Compound	Space group	Theory	Remark	Result
BiGeSbSe4	R3m	r²SCAN+rVV10	-	cell volume (hexagonal axes, 21 atoms) 558.3 Å³
LuNiZn4	P-6m2	MACE-MPA-0 (machine-learned potential)	-	volume of the conventional unit cell 93.28 Å³; number of formula units Z 1
Zn4S3Se	P3m1	DFT (LDA)	-	unit cell volume 155.2 Å³; number of formula units Z 1
wurtsalt ZnZrN2	P3m1	DFT-r2SCAN	-	cell volume 49.12 Å³; number of atoms in the cell 4
Pt3AgCu2Al2	Pmmm	MACE-MPA-0 (machine-learned potential)	-	conventional cell volume 115.0 Å³; number of atoms in the cell 8; volume per atom 14.37 Å³
SrAu2In3	C2/m	DFT-r2SCAN	-	volume of the conventional unit cell (Z = 4) 602.2 Å³
LaScO3	C2/m	DFT-r2SCAN	-	unit cell volume 326.1 Å³; number of formula units Z 4; volume per atom 16.30 Å³
MnCoSn2O6	R3	DFT-PBE	not the ground state	cell volume (hexagonal axes, 30 atoms) 358.1 Å³
CaNbO3	R-3m	DFT-PBEsol	-	volume of the unit cell (hexagonal axes, Z = 3) 189.2 Å³
SrPdF4	I4/mcm	DFT-PBE	-	volume of the unit cell 378.5 Å³; number of formula units Z 4
Zn3AlSb3	P3	r²SCAN+rVV10	-	unit cell volume (77 atoms) 1821 Å³; volume per atom 23.65 Å³
Ti4TaCu3	P4/mmm	DFT-PBEsol	-	volume of the conventional unit cell 117.1 Å³; number of formula units Z 1; volume per atom 14.64 Å³
NiAs-type molybdenum mononitride	P63/mmc	DFT-PBE	-	cell volume (4 atoms) 40.69 Å³
WSeTe	P-6m2	PBE+D3(BJ)	-	unit cell volume 131.8 Å³; number of formula units Z 2; volume per atom 21.96 Å³
HfZrSiO6	P3m1	SevenNet-0 (machine-learned potential)	-	conventional cell volume (9 atoms) 91.04 Å³
RbAuI2	I-42m	r²SCAN+rVV10	-	volume of the conventional unit cell (16 atoms) 636.5 Å³
lanthanum gallate	Imma	HSEsol	-	unit cell volume 228.9 Å³; number of formula units Z 4; volume per atom 11.45 Å³
Ca4Zr4Ge7O24(CO4)	P1	DFT-HSE06	-	volume of the conventional unit cell 572.4 Å³; number of atoms in the cell 44
Ti2NbVSi4	Pmmm	revTPSS	-	volume of the unit cell (Z = 1) 113.2 Å³; volume per atom 14.16 Å³
ordered Mg0.4Zn0.6O	R3m	DFT-PBE	-	volume of the unit cell (hexagonal axes) 369.5 Å³; number of atoms in the cell 30; volume per atom 12.32 Å³
BaSr3S4	Cmmm	DFT-HSE06	-	conventional cell volume 461.5 Å³; number of formula units Z 2; volume per atom 28.84 Å³
ordered W0.5Mo0.5O3	Amm2	PET-OMAD-S (machine-learned potential)	-	unit-cell volume (16 atoms) 224.1 Å³
PrAlO3	Pm-3m	DFT-PBEsol	-	volume of the conventional unit cell (Z = 1) 51.90 Å³
CdSn3S4	R-3m	DFT-PBEsol	-	volume of the unit cell (hexagonal axes) 1092 Å³; number of formula units Z 6; volume per atom 22.74 Å³